Computed values

r2SCAN run on rhombohedral CsO3RbSn2 in R-3m, No. 166, +3.6% shear strain between [1-100] and [0001] finished: m_h* (harmonic average over directions) = 0.263 m_e, E(ε) − E(0) = 1.581 meV/atom, shearing stress = 0.561 GPa
PBEsol run on ReSSe in F-43m finished: m_h* (harmonic average over directions) = 0.526 m_e, Voigt–Reuss–Hill shear modulus = 56.10 GPa, Young's modulus (Voigt–Reuss–Hill average) = 140.7 GPa, c11 = 155.1 GPa, c12 = 65.18 GPa, c44 = 65.03 GPa
r2SCAN run on tetragonal Co5P5V4 in I-4, No. 82 finished: m_h* (harmonic average over directions) = 2.403 m_e
HSE06 run on tetragonal Bi2CuKO2Se2 in P-4m2, No. 115 (remark: doubtful) finished: m_h* (harmonic average over directions) = 0.659 m_e